r²SCAN predicts that Ce6Mg23Sn [Fm-3m, cubic] has a D(EF) of 0.72 per eV per atom.
r²SCAN gives ZnAu2F8 [P21/c, monoclinic] a static dielectric constant ε0 of 5.1.
r²SCAN gives CoIr3Ga4 [I4/mmm, tetragonal] a second-order elastic constant C11 of 313 GPa, a second-order elastic constant C12 of 161 GPa, a second-order elastic constant C13 of 198 GPa, a second-order elastic constant C33 of 258 GPa, a second-order elastic constant C44 of 84.7 GPa and a second-order elastic constant C66 of 88.3 GPa.
HSE06 predicts that Nd2As4O9 [P-1] (remark: 4f levels left out) has a calculated energy gap of 4.53 eV.
r²SCAN predicts that U2W2C3 [C2/m, monoclinic] has a U 6d projected DOS at the Fermi level (states/eV per U atom) of 0.29, a U 5f projected DOS at the Fermi level (states/eV per U atom) of 2.00, a W 5d projected DOS at the Fermi level (states/eV per W atom) of 0.43 and a C 2p projected DOS at the Fermi level (states/eV per C atom) of 0.12.
CAM-B3LYP predicts that Mn2GeCl6 [C2/m, monoclinic] (AFM ↑↓↑↓) has a total magnetic moment per atom of 0.00 μB/atom.
r2SCAN+rVV10 gives BaSrMnS3 [Pnma, orthorhombic] (evaluated at temperature T = 600 K) an upper cut-off frequency enclosing 50% of the integrated spectral thermal conductivity κ(ω) of 47 cm⁻¹ and an upper cut-off frequency enclosing 90% of the integrated spectral thermal conductivity κ(ω) of 117 cm⁻¹.
r²SCAN gives Ac3InGa5O14 [P321] a calculated band gap of the insulating spin channel of 3.98 eV.
r²SCAN predicts that a neutral O vacancy in AgSn2(PO4)3 [R-3c] (site 36f at 0.03 0.21 0.19, O-rich) has an unrelaxed formation energy E_f of 5.06 eV and a Δμ_tot of 0.0 Bohr magnetons.
rev-vdW-DF2 gives Pb2Bi2S5 [P-3m1, trigonal] (ordering with P-3m1 symmetry, 29% of pairs unlike) an atomic volume of 26.2 A^3/atom.
r²SCAN gives ZrFeRu2C [P4/mmm, tetragonal] an average interband dielectric loss factor ε″ over the 800–2500 nm band of 18.
r2SCAN + spin-orbit coupling predicts that ordered CdTe0.25Se0.75 [R3m, rhombohedral] (remark: The undoped crystal's own electrons and holes change the coefficient by 10 μV/K or more up to 10¹⁹ per cm³ at 600 K and up to 10¹⁹ at 900 K, and the second set's often at heavier doping and lower temperature too. Those values, of which some even have their sign reversed, hang on the gap, and on giving electrons and holes the same relaxation time. r2SCAN usually makes a gap too narrow. HSE06 gives these bands a gap of 0.63 eV) has a S_undoped(300 K) with DOS scattering of -450 μV/K, a S_undoped(600 K) with DOS scattering of -244 μV/K and a S_undoped(900 K) with DOS scattering of -180 μV/K.
HSE06 predicts that the (100) surface plane of CsPbBr3 [Cmcm, orthorhombic] (6.7 Å thick film) has a calculated energy gap of 2.36 eV.
r²SCAN gives Li2Cr2O7·2H2O [C2/c, monoclinic] a G-modulus of 15.7 GPa, a Young's modulus (Y) of 40.2 GPa, a Poisson ratio (ν) of 0.28, a volumetric mass density of 2.44 g/cc, a bulk modulus B of 29.9 GPa and a universal anisotropic index of 0.87. In the lab, it shows a density of 2.32 g/cm³ (single crystal, X-ray density, X-ray diffraction).
r²SCAN gives BaCu2V2O8 [I-42d, tetragonal] an energy above the hull (EAH) of 1 meV atom⁻¹, a cohesive energy Ec of 5.44 eV/atom and a volumetric mass density of 4.93 g/cc.
r²SCAN predicts that Ta3C2 [P-3m1, trigonal] has a CIELAB lightness of 76, a redness (a*) of 1, a CIELAB b* of 0.00 and a C*ab of 1.
r2SCAN+rVV10 gives Mo2Te3Se [P3m1] an avg. Bader vol. (Mo) of 15.6 Å³, an avg. Bader vol. (Te) of 29.6 Å³ and an avg. Bader vol. (Se) of 26.0 Å³.
r2SCAN+rVV10 predicts that the (131) surface plane of Mg3N6Te2 [C2/m, monoclinic] has a surface ionisation energy of 5.11 eV.
r²SCAN gives LiCuSnS3 [P21/m, monoclinic] an energy above the hull (EAH) of 57 meV atom⁻¹, a cohesive energy Ec of 3.62 eV/atom, a volumetric mass density of 4.06 g/cc and a SOC-corrected formation energy of -0.687 eV/atom.
r2SCAN+U gives RbBaVF6 [P3m1, trigonal] a valence-band effective DOS at 300 K of 1.6e+21 cm⁻³ and an E(VB) − E(VB−1) in the spin channel of the valence-band maximum of 0.02 eV.
r2SCAN shifted to the HSE06 gap predicts that ZnGaF6 [R-3, rhombohedral] has a calculated absorption onset relative to the band gap of 0.18 eV, a direct optical absorption onset E_onset at 10 μm⁻¹ of 1.37 eV and an ideal PCE at 0.5 μm absorber thickness (direct transitions only) of 26.7 %.
HSE06 + spin-orbit coupling predicts that conduction electrons in Zn2Sn3O8 [C2/m, monoclinic] has a S at carrier concentration 1e+18 cm⁻³ and T = 900 K of -465 μV/K, a S at carrier concentration 1e+19 cm⁻³ and T = 900 K of -271 μV/K and a S at carrier concentration 1e+20 cm⁻³ and T = 900 K of -106 μV/K.
r2SCAN+rVV10 gives Ba3V2Se8 [R-3m] a principal component of the electric field gradient at the vanadium site of -1.93 ×10²¹ V/m², a quadrupole asymmetry parameter for vanadium of 0.00, a magnitude of CQ(V) of 2.42 MHz and a highest zero-field quadrupole resonance frequency of the V nuclei of 0.519 MHz.
r²SCAN gives ZnMnAlS4 [Imma] (at 600 K) an upper cut-off frequency enclosing 50% of the integrated spectral thermal conductivity κ(ω) of 61 cm⁻¹ and an upper cut-off frequency enclosing 90% of the integrated spectral thermal conductivity κ(ω) of 159 cm⁻¹.
r²SCAN predicts that the (010) surface of Mg5La6Ag [Cmmm] (16.5 Å film) has a surface energy σ of 0.87 J m-2.
HSE06, with r2SCAN's spin-orbit correction and a shift set by hand predicts that SrLaGaSnO6 [P21, monoclinic] (wavelength: 248, thickness: 2000, diameter: 50, bias: 3, gap: HSE06, bands: semilocal, shift: 0.28) (remark: with an input set by hand) has a calculated band gap energy Eg of the photodiode material of 4.67 eV.
r2SCAN+rVV10 gives C6H18Cl4P2Si [P21/c, monoclinic] a minimum carbon–hydrogen bond distance d_min of 1.09 angstrom, a minimum carbon–phosphorus bond distance d_min of 1.80 angstrom and a minimum silicon–chlorine bond distance d_min of 2.23 angstrom.
r²SCAN predicts that Sc5NpN6 [C2/m, monoclinic] has a N(EF) including spin-orbit coupling of 0.18 per eV per atom.
r2SCAN + spin-orbit coupling predicts that ordered Hg0.75Cd0.25Se [Pmn21, orthorhombic] (remark: The undoped crystal's own electrons and holes change the coefficient by 10 μV/K or more up to 10¹⁹ per cm³ at 300 K, up to 10²⁰ at 600 K and up to 10²⁰ at 900 K, and the second set's often at heavier doping and lower temperature too. Those values, of which some even have their sign reversed, hang on the gap, and on giving electrons and holes the same relaxation time. r2SCAN can close a real gap. HSE06 gives these bands a gap of 0.21 eV) has an intrinsic carrier density at 300 K of 1.3e+18 cm⁻³, an intrinsic carrier density at 600 K of 4.7e+18 cm⁻³ and an intrinsic carrier density at 900 K of 1.1e+19 cm⁻³.
r2SCAN+rVV10 predicts that LaAgSb [P63/mmc, hexagonal] has a formation energy of -0.92 eV/atom.
r2SCAN+rVV10 predicts that rutile IrO2(101) on TiO2(101) (P42/mnm) (remark: this method failed a lab check: work of separation) has a work of separation per unit area of 3.59 J m-2.
r2SCAN+rVV10 predicts that K2Y2TeS6 [C2/m, monoclinic] has a formation energy of -1.57 eV/atom.